Q: What does DFT-r2SCAN give for HgPbSe2 (P4/mmm, No. 123)?
A: The cell volume is 106.2 Å³, the number of formula units Z is 1 and the volume per atom is 26.56 Å³.

Task: estimate the optPBE-vdW result for GaInRh4La4 (C2/m, No. 12).
Answer: unit cell volume 465.1 Å³ and number of formula units Z 2

Q: What does DFT-r2SCAN give for AlFeCdCaO5 (P2_12_12_1, No. 19)?
A: The unit cell volume is 426.2 Å³ and the number of formula units Z is 4.

Q: What does DFT-PBEsol give for Co4YMg (F-43m, No. 216)?
A: The conventional cell volume (Z = 4) is 331.6 Å³ and the volume per atom is 13.82 Å³.